Calculated properties

formula & space group & functional & result \\
\hline
Sn2Ir2Ba & I4/mmm & r2SCAN & plasma frequency 3.46 eV; rms Fermi velocity ⟨v_F²⟩^(1/2) 6.51 ×10⁵ m/s; bulk resistivity × electron mean free path 28.5 ×10⁻¹⁶ Ω m²; minimum plasma frequency 2.80 eV; maximum Drude plasma frequency 4.49 eV; best-axis ρλ 20.2 ×10⁻¹⁶ Ω m² \\
InCo2Sc & Pmma & r2SCAN & plasma frequency 2.70 eV; rms Fermi velocity ⟨v_F²⟩^(1/2) 2.96 ×10⁵ m/s; bulk resistivity × electron mean free path 21.1 ×10⁻¹⁶ Ω m²; minimum plasma frequency 1.05 eV; maximum Drude plasma frequency 3.71 eV; best-axis ρλ 12.4 ×10⁻¹⁶ Ω m² \\
Rh3Sc3GeAs2 & P-62m & r2SCAN & plasma frequency 3.59 eV; rms Fermi velocity ⟨v_F²⟩^(1/2) 3.86 ×10⁵ m/s; bulk resistivity × electron mean free path 15.9 ×10⁻¹⁶ Ω m²; minimum plasma frequency 2.48 eV; maximum Drude plasma frequency 5.15 eV; best-axis ρλ 9.06 ×10⁻¹⁶ Ω m² \\
Zn2Cu10Y & Fmmm & r2SCAN & plasma frequency 5.34 eV; rms Fermi velocity ⟨v_F²⟩^(1/2) 6.50 ×10⁵ m/s; bulk resistivity × electron mean free path 12.0 ×10⁻¹⁶ Ω m²; minimum plasma frequency 4.51 eV; maximum Drude plasma frequency 5.88 eV; best-axis ρλ 10.2 ×10⁻¹⁶ Ω m² \\
Ga4Ir2YLa & Amm2 & r2SCAN & plasma frequency 3.65 eV; rms Fermi velocity ⟨v_F²⟩^(1/2) 3.90 ×10⁵ m/s; bulk resistivity × electron mean free path 16.3 ×10⁻¹⁶ Ω m²; minimum plasma frequency 3.19 eV; maximum Drude plasma frequency 4.19 eV; best-axis ρλ 13.4 ×10⁻¹⁶ Ω m² \\
Zn4ZrY & Pmmm & r2SCAN & plasma frequency 4.21 eV; rms Fermi velocity ⟨v_F²⟩^(1/2) 4.28 ×10⁵ m/s; bulk resistivity × electron mean free path 12.8 ×10⁻¹⁶ Ω m²; minimum plasma frequency 3.58 eV; maximum Drude plasma frequency 5.03 eV; best-axis ρλ 9.04 ×10⁻¹⁶ Ω m² \\
Ba2AlGe & Amm2 & r2SCAN & plasma frequency 1.65 eV; rms Fermi velocity ⟨v_F²⟩^(1/2) 3.45 ×10⁵ m/s; bulk resistivity × electron mean free path 66.5 ×10⁻¹⁶ Ω m²; minimum plasma frequency 0.66 eV; maximum Drude plasma frequency 2.08 eV; best-axis ρλ 46.1 ×10⁻¹⁶ Ω m² \\
Al6AgCu5 & P2/m & r2SCAN & plasma frequency 5.80 eV; rms Fermi velocity ⟨v_F²⟩^(1/2) 8.68 ×10⁵ m/s; bulk resistivity × electron mean free path 14.1 ×10⁻¹⁶ Ω m²; minimum plasma frequency 5.50 eV; maximum Drude plasma frequency 6.29 eV; best-axis ρλ 11.6 ×10⁻¹⁶ Ω m² \\
Zr2CaS4 & Cmcm & r2SCAN & plasma frequency 2.32 eV; rms Fermi velocity ⟨v_F²⟩^(1/2) 3.51 ×10⁵ m/s; bulk resistivity × electron mean free path 34.7 ×10⁻¹⁶ Ω m²; minimum plasma frequency 1.46 eV; maximum Drude plasma frequency 3.24 eV; best-axis ρλ 20.4 ×10⁻¹⁶ Ω m² \\
In2Mg & P2/m & r2SCAN & plasma frequency 8.37 eV; rms Fermi velocity ⟨v_F²⟩^(1/2) 12.9 ×10⁵ m/s; bulk resistivity × electron mean free path 9.55 ×10⁻¹⁶ Ω m²; minimum plasma frequency 8.17 eV; maximum Drude plasma frequency 8.48 eV; best-axis ρλ 9.31 ×10⁻¹⁶ Ω m² \\
V4GeC2As & P-6m2 & r2SCAN & plasma frequency 3.90 eV; rms Fermi velocity ⟨v_F²⟩^(1/2) 3.06 ×10⁵ m/s; bulk resistivity × electron mean free path 11.9 ×10⁻¹⁶ Ω m²; minimum plasma frequency 3.52 eV; maximum Drude plasma frequency 4.07 eV; best-axis ρλ 10.8 ×10⁻¹⁶ Ω m² \\
YScPdCu & Amm2 & r2SCAN & plasma frequency 3.79 eV; rms Fermi velocity ⟨v_F²⟩^(1/2) 4.23 ×10⁵ m/s; bulk resistivity × electron mean free path 15.7 ×10⁻¹⁶ Ω m²; minimum plasma frequency 3.05 eV; maximum Drude plasma frequency 4.14 eV; best-axis ρλ 13.1 ×10⁻¹⁶ Ω m² \\
Rh4Sc5Si10 & P4/mbm & r2SCAN & plasma frequency 2.98 eV; rms Fermi velocity ⟨v_F²⟩^(1/2) 3.64 ×10⁵ m/s; bulk resistivity × electron mean free path 22.1 ×10⁻¹⁶ Ω m²; minimum plasma frequency 1.94 eV; maximum Drude plasma frequency 4.36 eV; best-axis ρλ 10.9 ×10⁻¹⁶ Ω m² \\
Sr5Pt2 & C2/c & r2SCAN & plasma frequency 2.06 eV; rms Fermi velocity ⟨v_F²⟩^(1/2) 3.23 ×10⁵ m/s; bulk resistivity × electron mean free path 39.8 ×10⁻¹⁶ Ω m²; minimum plasma frequency 1.72 eV; maximum Drude plasma frequency 2.26 eV; best-axis ρλ 33.9 ×10⁻¹⁶ Ω m² \\
Sn4Fe & I4/mmm & r2SCAN & plasma frequency 5.78 eV; rms Fermi velocity ⟨v_F²⟩^(1/2) 9.47 ×10⁵ m/s; bulk resistivity × electron mean free path 15.0 ×10⁻¹⁶ Ω m²; minimum plasma frequency 4.77 eV; maximum Drude plasma frequency 6.22 eV; best-axis ρλ 12.7 ×10⁻¹⁶ Ω m² \\
A15 AlV3 & - & r2SCAN & plasma frequency 2.62 eV; rms Fermi velocity ⟨v_F²⟩^(1/2) 2.02 ×10⁵ m/s; bulk resistivity × electron mean free path 16.4 ×10⁻¹⁶ Ω m² \\
GaZnLi3 & P2_1/m & r2SCAN & plasma frequency 5.40 eV; rms Fermi velocity ⟨v_F²⟩^(1/2) 8.52 ×10⁵ m/s; bulk resistivity × electron mean free path 15.1 ×10⁻¹⁶ Ω m²; minimum plasma frequency 3.90 eV; maximum Drude plasma frequency 6.65 eV; best-axis ρλ 10.2 ×10⁻¹⁶ Ω m² \\
Al2Co & Fd-3m & r2SCAN & plasma frequency 3.56 eV; rms Fermi velocity ⟨v_F²⟩^(1/2) 3.58 ×10⁵ m/s; bulk resistivity × electron mean free path 14.3 ×10⁻¹⁶ Ω m² \\
B20 chromium monosilicide & - & r2SCAN & plasma frequency 1.99 eV; rms Fermi velocity ⟨v_F²⟩^(1/2) 2.22 ×10⁵ m/s; transport spin polarisation -15 % \\
PaNiCsTe3 & P2_1/m & r2SCAN+rVV10 & plasma frequency 0.68 eV; rms Fermi velocity ⟨v_F²⟩^(1/2) 1.34 ×10⁵ m/s; bulk resistivity × electron mean free path 202 ×10⁻¹⁶ Ω m²; minimum plasma frequency 0.19 eV; maximum Drude plasma frequency 1.10 eV; best-axis ρλ 89.1 ×10⁻¹⁶ Ω m² \\
Ir2CoFe & I-4m2 & r2SCAN & plasma frequency 4.61 eV; rms Fermi velocity ⟨v_F²⟩^(1/2) 3.45 ×10⁵ m/s; bulk resistivity × electron mean free path 8.72 ×10⁻¹⁶ Ω m²; minimum plasma frequency 4.17 eV; maximum Drude plasma frequency 4.82 eV; best-axis ρλ 8.12 ×10⁻¹⁶ Ω m² \\
HfZr2B6 & P6/mmm & r2SCAN & plasma frequency 4.52 eV; rms Fermi velocity ⟨v_F²⟩^(1/2) 9.55 ×10⁵ m/s; bulk resistivity × electron mean free path 23.4 ×10⁻¹⁶ Ω m²; minimum plasma frequency 4.48 eV; maximum Drude plasma frequency 4.53 eV; best-axis ρλ 23.2 ×10⁻¹⁶ Ω m² \\
La2AuGe3 & C2/m & r2SCAN & plasma frequency 2.58 eV; rms Fermi velocity ⟨v_F²⟩^(1/2) 3.47 ×10⁵ m/s; bulk resistivity × electron mean free path 27.7 ×10⁻¹⁶ Ω m²; minimum plasma frequency 2.27 eV; maximum Drude plasma frequency 2.92 eV; best-axis ρλ 22.1 ×10⁻¹⁶ Ω m² \\
Al2Co2Y & I4/mmm & r2SCAN & plasma frequency 0.69 eV; rms Fermi velocity ⟨v_F²⟩^(1/2) 1.37 ×10⁵ m/s; bulk resistivity × electron mean free path 161 ×10⁻¹⁶ Ω m²; minimum plasma frequency 0.31 eV; maximum Drude plasma frequency 0.81 eV; best-axis ρλ 118 ×10⁻¹⁶ Ω m² \\